DFT results

| crystal | symmetry | system | measured | method | remark | result |
|---|---|---|---|---|---|---|
| HfMgZr₂ | R3m | - | - | r²SCAN | - | electronic density of states at the Fermi level N(EF) 1.12 per eV per atom |
| K₂NiO₆Pt₃ | R3̄m | - | - | r2SCAN+U | - | volume per atom 16 A^3/atom |
| calcium titanate | P4mm | - | - | r2SCAN+SOC | - | valence-band spin splitting Δv 0.00 meV; energy separation of the spin-split conduction bands 0.00 meV |
| CrO₄W | Cmmm | - | - | r2SCAN+U | - | ρ 7.77 g/cc |
| Zr₂Ni contact on AlGaAs₂(001) | - | - | - | r2SCAN with HSE06 band edges | this method failed its lab check | n-type SBH 0.83 eV; p-type SBH 0.91 eV |
| LiNi₃ | Pm3̄m | - | - | PBEsol+DMFT | - | largest paramagnetic-state d-shell local moment at long times 0.274 μB; highest instantaneous on-site magnetic moment of the d electrons 1.004 μB; quasiparticle mass enhancement 1/Z 2.217 |
| ZnZrNb2O8 | P2 | electrons | - | r2SCAN+SOC | - | Seebeck coefficient at 600 K and a carrier concentration of 1e+18 cm⁻³ -795 uV/K; Seebeck coefficient at 600 K and a carrier concentration of 1e+19 cm⁻³ -596 uV/K; Seebeck coefficient at 600 K and a carrier concentration of 1e+20 cm⁻³ -399 uV/K; Seebeck coefficient at 600 K and a carrier concentration of 1e+21 cm⁻³ -208 uV/K |
| potassium metasilicate | P2₁/c | - | K2SiO3 (phase not stated): formation enthalpy = -372.5 kcal/mol (298 K) | revTPSS | - | formation energy from the elements -2.4 eV/atom |
| La₃PtRh₂Sn₃ | P6̄2m | - | - | GGA-PBEsol | - | c33 169.1 GPa; c44 52.57 GPa; ν (Hill average) 0.319; polycrystalline longitudinal sound velocity 4.143 km/s; shear sound speed (polycrystalline) 2.136 km/s; ΘD (elastic) 252.1 K |
| HfRhRuZr | F4̄3m | - | - | r²SCAN | - | absorption cross section per unit volume of a small sphere in water from 400 to 700 nm 14 μm²/μm³; absorption cross section per unit volume of a small sphere in water from 700 to 1350 nm 6.8 μm²/μm³ |
| MnNb₂Ru | P4/mmm | - | - | r²SCAN | - | absorption cross section per unit volume of a small sphere in water from 400 to 700 nm 7.5 μm²/μm³; absorption cross section per unit volume of a small sphere in water from 700 to 1350 nm 4.2 μm²/μm³ |
| dinickel silicide (100) surface | Pnma | terminated by Ni over Ni and Si | - | r²SCAN | - | surface formation energy 2.0 J m-2 |
| LaMgMnSnO6 | Pc | - | - | r2SCAN+U and HSE06 | - | highest thickness-shear piezoelectric coupling K² 6.9 %; largest thin-film piezoelectric coefficient e31,f 1.28 C/m2; maximum thin-film energy harvesting figure of merit 9.4 GPa |
| LaNiZn2Ga | P4/mmm | - | - | r²SCAN | - | electric field gradient Vzz at Ni 1.32 ×10²¹ V/m²; electric field gradient asymmetry η at the nickel nucleus 0.00; Ni quadrupolar coupling constant CQ (absolute value) 5.16 MHz; highest pure quadrupole resonance frequency of nickel 2.58 MHz; electric field gradient Vzz at Zn -8.94 ×10²¹ V/m²; electric field gradient asymmetry η at the zinc nucleus 0.09 |
| CsN₁₂Si₆Ta₂W | P6̄2m | - | - | r²SCAN | - | formation energy from the elements -1.2 eV/atom |
| Ge₃In₄PbTe₄ | Cm | - | - | r2SCAN+rVV10 | - | formation energy from the elements -0.2 eV/atom |
| AlCu₂Ni | P4/mmm | - | - | r²SCAN | - | volume per atom 12 A^3/atom |
| potassium orthogermanate | P1̄ | - | - | r²SCAN | - | u_rms(K) along a at 298 K 0.137 angstrom; r.m.s. amplitude of vibration of potassium parallel to the b axis at 298 K 0.142 angstrom; K c-axis RMS displacement at 298 K 0.150 angstrom; u_rms(Ge) along a at 298 K 0.102 angstrom; r.m.s. amplitude of vibration of germanium parallel to the b axis at 298 K 0.101 angstrom; Ge c-axis RMS displacement at 298 K 0.107 angstrom |
| CMoNTi | R3m | pressure: 7.5 GPa | - | DFT-LDA | - | D(E) averaged from about 0.2 eV below to about 0.2 eV above EF 0.383 states/eV per atom; average band velocity magnitude at EF 5.467 10⁵ m/s |
| As₃Mg₂PSi₂ (110) surface | C2 | terminated by a half-occupied layer of As over Mg, from the bulk band edges | - | HSE | - | surface ionisation energy 5.2 eV |
| P63/mmc BN(0001) on Fm-3m CeO2(111) | - | - | - | r2SCAN+rVV10 with HSE06 band edges | - | valence band offset Ev(BN) − Ev(CeO₂) 1.29 eV; conduction band offset Ec(BN) − Ec(CeO₂) 3.33 eV |
| Pnna GeAsSe(001)/Aea2 Si₂CN₄(100) interface | - | - | - | r2SCAN+rVV10 | - | W_sep 0.27 J m-2; shortest film–substrate distance 1.86 angstrom; interface dipole potential -0.35 eV |
| B₁₂SrY | P4/mmm | - | - | r²SCAN | metallic, and in good metals electrons carry most of the heat | B/G 1.55; vl 9.30 km/s; transverse wave speed cT 5.48 km/s; vm 6.07 km/s; Debye temperature (ΘD) 836 K; glass limit of κ_lat 2.4 W/mK |
| Ge₂MnRe | P2₁ | - | - | r²SCAN | - | ρ 11.03 g/cc; decomposition energy ΔEd (compound minus competing phases) 57 meV/atom; crystal binding energy relative to isolated atoms 4.65 eV/atom; density of states at the Fermi level 0.37 per eV per atom |
| AlIn3P3Sb | Pm | - | - | r²SCAN | - | frequency of the lowest Γ-point optical mode (negative values denote imaginary frequencies) 48.44 cm-1 |
| CuNiZr₂ | P2₁/m | - | - | r2SCAN, from the Fermi surface | - | average plasma frequency ωp 2.66 eV |
| I4/mmm SnF₄(001)/P2₁/c Ag₂SiS₃(001) interface | - | - | - | r2SCAN+rVV10 | - | W_sep 0.18 J m-2; shortest film–substrate distance 2.67 angstrom; interface dipole potential 1.37 eV |
| sarcopside-type nickel phosphate (001) surface | - | terminated by Ni over O, from the bulk band edges | - | r2SCAN+U | - | surface ionisation energy 6.4 eV |
| La2ZnTi3O10 | I-4m2 | - | - | r²SCAN | signs depend on the cell's orientation | ionic contribution to the electro-optic coefficient r13 -1.23 pm/V; ionic contribution to the electro-optic coefficient r51 0.89 pm/V |
| AsLiNiO₄ | Imma | - | - | Boltzmann equation in r2SCAN+U | without scattering by spins | ratio of maximum to minimum directional lattice thermal conductivity at room temperature from the Boltzmann transport equation with r2SCAN+U 1.55; r2SCAN+U BTE phonon thermal conductivity κph in the direction of poorest heat conduction at room temperature 8.90 W/mK; Tr(κph)/3 at room temperature from the phonon Boltzmann equation at the r2SCAN+U level 10.91 W/mK; average κ_lat (r2SCAN+U, 300 K, grain size 20 nm) 4.5 W/mK |
| Tl2NpCl6 | P21/c | - | - | r2SCAN+U | - | Np magnetic moment 2.87 μB |
| Fe₈Nb₃Ti | R3m | - | - | r²SCAN | - | electron occupation of the 3d subshell per titanium atom 2.8; occupied Ti 3d band center relative to the Fermi level -2.09 eV; electron occupation of the 4d subshell per niobium atom 4.4; occupied Nb 4d band center relative to the Fermi level -2.35 eV; electron occupation of the 3d subshell per iron atom 6.7; occupied Fe 3d band center relative to the Fermi level -2.69 eV |